Calculated properties

| Crystal | Symmetry | System | Functional | Remark | Result |
|---|---|---|---|---|---|
| intermetallic KCuZn12 | Fm-3c, cubic | - | r²SCAN | - | crystal density 6.67 g/cm3; E_hull (compound itself excluded from the hull) -6 meV/atom; cohesion energy 1.71 eV atom⁻¹; DOS at the Fermi level 0.25 per eV per atom |
| scandium ruthenium germanide ScRuGe | P-62m, hexagonal | - | r²SCAN | - | reflectance dip wavelength 540 nm; reflectance at the dip 45 % |
| Hf0.875Ti0.125O2 | P2_1/c, monoclinic | disordered solid solution | HSE | - | calculated band gap in the presence of spin-orbit coupling 4.40 eV |
| a-Al2O3 with a crystalline Mo3TaN4 metal gate, with 2 interfacial O atoms per nm² | - | - | r2SCAN with HSE06 band edges | a learned potential made the glass; doubtful | ΦBp 3.977 eV |
| BeMg4Se5 | I-4 | - | GGA-PBEsol | without LO-TO splitting | highest optical phonon frequency at Γ 452 1/cm |
| Ta4As5P3 | P1, triclinic | - | GAM | - | formation energy per atom -0.16 eV atom⁻¹ |
| lanthanum iridium palladium antimonide LaIrPdSb2 | P4/nmm, tetragonal | - | r²SCAN | - | formation energy per atom -0.92 eV atom⁻¹ |
| stannite-type CdCu2GeTe4 | - | copper-site cobalt (Co_Cu), sublattice concentration 1/8 | PBEsol+DMFT | - | maximum long-time d-shell magnetic moment in the paramagnetic phase 1.913 μB; highest instantaneous on-site magnetic moment of the d electrons 1.992 μB |